tetragonal HoRh2B2C [I4/mmm] / r2SCAN meta-GGA / electrical resistivity along the a axis at 300 K: 18 μΩ·cm / ρ (I ∥ c) at 300 K: 22 μΩ·cm
Co2AlSi2 [P-3m1] / r2SCAN meta-GGA / electrical resistivity along the a axis at 300 K: 7.6 μΩ·cm / ρ (I ∥ c) at 300 K: 11 μΩ·cm
tetragonal La2Ru5Ga9 [I4/mmm] / r2SCAN meta-GGA / electrical resistivity along the a axis at 300 K: 46 μΩ·cm / ρ (I ∥ c) at 300 K: 54 μΩ·cm
Ba3Nb2O7 [I4/mmm] / r2SCAN meta-GGA / electrical resistivity along the a axis at 300 K: 14 μΩ·cm / ρ (I ∥ c) at 300 K: 230 μΩ·cm
hexagonal CaNi2Si [P63/mmc] / r2SCAN meta-GGA / electrical resistivity along the a axis at 300 K: 8.5 μΩ·cm / ρ (I ∥ c) at 300 K: 50 μΩ·cm
tetragonal BaIrGe3 [I4mm] / r2SCAN meta-GGA / electrical resistivity along the a axis at 300 K: 33 μΩ·cm / ρ (I ∥ c) at 300 K: 23 μΩ·cm
LaFeCoC2 [I-4m2] / r2SCAN meta-GGA / electrical resistivity along the a axis at 300 K: 20 μΩ·cm / ρ (I ∥ c) at 300 K: 16 μΩ·cm
tetragonal Y2NiIn8 [P4/mmm] / r2SCAN meta-GGA / electrical resistivity along the a axis at 300 K: 14 μΩ·cm / ρ (I ∥ c) at 300 K: 32 μΩ·cm
rhombohedral CoNiSi4 [R-3m] / r2SCAN meta-GGA / electrical resistivity along the a axis at 300 K: 6.3 μΩ·cm / ρ (I ∥ c) at 300 K: 6.6 μΩ·cm
tetragonal HfRh4Zn2In [P4/mmm] / r2SCAN meta-GGA / electrical resistivity along the a axis at 300 K: 8.0 μΩ·cm / ρ (I ∥ c) at 300 K: 6.7 μΩ·cm
orthorhombic Nb4AuIn [Cmmm] / r2SCAN meta-GGA / electrical resistivity along the a axis at 300 K: 15 μΩ·cm / ρ (I ∥ b) at 300 K: 31 μΩ·cm / ρ (I ∥ c) at 300 K: 20 μΩ·cm
orthorhombic Y5Ge4 [Cmce] / r2SCAN meta-GGA / electrical resistivity along the a axis at 300 K: 1100 μΩ·cm / ρ (I ∥ b) at 300 K: 76 μΩ·cm / ρ (I ∥ c) at 300 K: 74 μΩ·cm
ThCr2Si2-type TbIr2Si2 / r2SCAN meta-GGA / electrical resistivity along the a axis at 300 K: 26 μΩ·cm / ρ (I ∥ c) at 300 K: 12 μΩ·cm